Computed values

Compound & Space group & System & Functional & Result \\
\hline
TiSn9O20 & C2/m & - & r2SCAN's bands fitted to HSE06's (with spin-orbit coupling) & E$_g$ used (HSE06+SOC) 3.36 eV \\
potassium tantalate (110) on a V$_2$MoO$_8$ (010) substrate & - & - & r2SCAN+rVV10 & shortest distance across the interface 1.76 Å; interface dipole Δ -1.23 eV \\
cubic In$_2$Ca$_3$Si$_3$O$_{12}$ & Ia$\bar{3}$d & In-on-Ca antisite & r2SCAN with HSE06 band edges & zero-phonon line energy E$_{ZPL}$ for capture of a hole by the defect with charge 0 4.38 eV; mean energy of the phonons coupled to hole capture by a centre of charge 0 58 meV; luminescence band maximum for radiative capture of a hole by the defect with charge 0 3.23 eV \\
tetragonal NiCoBaAs$_2$ & I$\bar{4}$m2 & - & DFT (r2SCAN) & net magnetization 0.00 μ_B/atom \\
Ba3P2O2S6 & P-3m1 & - & r2SCAN+rVV10 & electron DOS effective mass 0.60 m_e; N$_c$ at 300 K 1.2e+19 cm^-3; energy separation to the next conduction band 0.82 eV; effective mass of a hole (m*$_h$) 0.79 m_e; m*$_{DOS}$,h 1.4 m_e; 300 K effective density of valence-band states N$_V$ 4.1e+19 cm^-3 \\
monoclinic ZrHf$_2$Ca$_3$N$_6$ & C2/m & - & DFT (r2SCAN) & Ca phonon band center 250 cm⁻¹; Hf phonon band center 143 cm⁻¹; Zr phonon band center 205 cm⁻¹; N phonon band center 461 cm⁻¹ \\
monoclinic C$_6$H$_8$MnO$_4$ & C2/c & - & r2SCAN+rVV10 & 46 component of the elastic stiffness tensor in Voigt notation 4.8 GPa \\
dicalcium nitride/1L-WSi$_2$N$_4$ junction & - & - & r2SCAN+rVV10 & unrelaxed work of adhesion 0.662 J/m^2; interface distance d 2.54 Å; work function Φ of the contact 3.65 eV; change in E$_{vac}$ after adding the 2D layer -0.852 eV \\
hexagonal NiCoLa & P$\bar{6}$m2 & - & DFT (r2SCAN) & abs. cross section per particle volume (small sphere in water, 400–700 nm) 13 μm²/μm³; abs. cross section per particle volume (small sphere in water, 700–1350 nm) 3.9 μm²/μm³ \\
monoclinic Sr$_2$SeO$_4$F$_2$ & C2/c & conduction electrons & r2SCAN with spin–orbit coupling & largest ratio of power factor to scattering time at 300 K 3.2 ×10¹⁰ W/(m K² s); largest ratio of power factor to scattering time at 600 K 8.6 ×10¹⁰ W/(m K² s); largest ratio of power factor to scattering time at 900 K 15 ×10¹⁰ W/(m K² s) \\
hexagonal Y$_3$La & P6$_3$/mmc & - & DFT (r2SCAN) & net magnetization 0.68 μ_B/atom \\
C12H16N4O6S & P21 & - & r2SCAN+rVV10 shifted to the HSE06 gap & absorption threshold for vertical transitions at α = 1 μm⁻¹ 4.37 eV; theoretical energy difference ΔE (absorption onset minus band gap) 0.03 eV; absorption threshold for vertical transitions at α = 10 μm⁻¹ 4.37 eV; α$_{direct}$ at λ = 589 nm 0.00 per μm; ideal solar cell efficiency for a 0.5 μm thick absorber with direct absorption only 0.0 % \\